Calculated properties

- Ca2CuF8 [C2/m], +2% biaxial strain in the (010) plane: DFT-r2SCAN maximum local spin moment 0.607 μ_B, E_strained − E_unstrained 4.816 meV per atom, direction-averaged in-plane stress σ_ip (positive for tension) 3.420 GPa
- AgBSe2 [P-1]: r2SCAN+rVV10 elastic constant C45 0.0 GPa, elastic constant C46 0.7 GPa, elastic constant C56 1.2 GPa
- 3R-Lu2CCl2: r2SCAN and r2SCAN+rVV10 static dielectric constant 21
- CaH4O2BrCl [Cm]: AM05 ΔE_f -1.5 eV/atom
- U2Co2In [P4/mbm], Y-for-U substitution (YU), sublattice concentration 1/12: DFT-r2SCAN DOS near E_F (about ±0.4 eV) 1.496 states/eV per atom
- CrGeON [P4/mmm]: DFT-r2SCAN 450 nm reflectance 33 %, 550 nm reflectance 45 %, 633 nm reflectance 68 %, 650 nm reflectance 69 %
- HfFeCoSn [F-43m]: DFT-r2SCAN Fermi-level DOS projected onto Hf 5d orbitals (per eV per Hf atom) 0.21, Fermi-level DOS projected onto Fe 3d orbitals (per eV per Fe atom) 0.41, Fermi-level DOS projected onto Co 3d orbitals (per eV per Co atom) 0.34, Fermi-level DOS projected onto Sn 5s orbitals (per eV per Sn atom) 0.008, Fermi-level DOS projected onto Sn 5p orbitals (per eV per Sn atom) 0.12
- film of Gd3NbO7(010) on HfO2(010) [Pbca]: r2SCAN+rVV10 work of separation per unit area 1.85 J m-2, shortest interatomic distance across the interface 1.99 Å, interface dipole potential step ΔV 0.46 eV